DFT results

DFT-r2SCAN predicts that monoclinic Pt3Rb2O8 [C2/m] (remark: the magnetic order is undecided) has a net moment of 0.00 μB per formula unit. DFT-r2SCAN gives Ra3Ni2H12 [P-3m1] a net moment of 0.00 μB per formula unit. DFT-PBEsol predicts that L10 AuNi has a net moment of 0.33 μB per formula unit. PBE+U gives orthorhombic Mn2Mg3O7 [Cmc21] a net moment of 6.0 μB per formula unit. DFT-PBEsol gives monoclinic Cu4PtCo3 [P2/m] (remark: another spin order may be lower) a net moment of 4.90 μB per formula unit. DFT-r2SCAN gives tetragonal FeLiAs [P4/nmm] a net moment of 0.00 μB per formula unit. DFT-HSE06 gives NaFePb2O6 [R3] (remark: another spin order may be lower) a net moment of 3.0 μB per formula unit. DFT-r2SCAN predicts that tetragonal W7Ti [P4/mmm] has a net moment of 0.00 μB per formula unit. DFT-r2SCAN gives tetragonal Ru2LiSi2 [I4/mmm] a net moment of 0.00 μB per formula unit. r2SCAN+rVV10 gives tetragonal BiTl [P4/mmm] a net moment of 0.00 μB per formula unit. DFT-r2SCAN predicts that orthorhombic Zn6As3Br2Cl [I212121] has a net moment of 0.00 μB per formula unit. DFT-r2SCAN predicts that orthorhombic IrRhTh2P2 [Imm2] has a net moment of 0.00 μB per formula unit. DFT-r2SCAN predicts that monoclinic HfPb2F8 [C2/m] has a net moment of 0.00 μB per formula unit. DFT-r2SCAN predicts that monoclinic NbSr2N3 [C2/c] has a net moment of 0.00 μB per formula unit. DFT-r2SCAN predicts that monoclinic TiK2SiO5 [C2/m] has a net moment of 0.00 μB per formula unit. PBEsol+SOC predicts that tetragonal Ni4PtRu2Mn [P4/mmm] (remark: another spin order may be lower) has a net moment of 1.70 μB per formula unit. HSE06+D3 predicts that rhombohedral SF7B [R3m] has a net moment of 0.00 μB per formula unit. vdW-DF3-opt2 gives rucklidgeite (PbBi2Te4) [R-3m] a net moment of 0.00 μB per formula unit. DFT-r2SCAN predicts that Cs4OI2 [I4/mmm] has a net moment of 0.00 μB per formula unit. DFT-HSE06 predicts that triclinic TaScSr2Si2O10 [P-1] has a net moment of 0.00 μB per formula unit. r2SCAN+rVV10 gives trigonal VSbI2 [P-3m1] a net moment of 0.00 μB per formula unit. r2SCANh gives Li2Ti5Mo3O20 [Pnc2] a net moment of 0.00 μB per formula unit. r2SCAN+rVV10 gives monoclinic Zn3TeSe2 [Cc] a net moment of 0.00 μB per formula unit. r2SCAN+rVV10 gives tetragonal Sn2HgMgP4 [I-4] a net moment of 0.00 μB per formula unit.